Task: estimate the BEEF-vdW result for TaO [I-4m2].
Answer: conventional cell volume 52.11 Å³ and number of atoms in the cell 4

Q: What does LDA give for CdBeSeTe [P3m1]?
A: The conventional cell volume (4 atoms) is 96.34 Å³.

Q: What does r2SCAN+D3(BJ) give for Y2In2SeS5 [Cm]?
A: The conventional cell volume is 517.7 Å³, the number of formula units Z is 2 and the volume per atom is 25.88 Å³.

Q: What does r2SCAN+D3(BJ) give for C5H5NO3 [Pnma]?
A: The conventional cell volume (56 atoms) is 533.7 Å³ and the volume per atom is 9.530 Å³.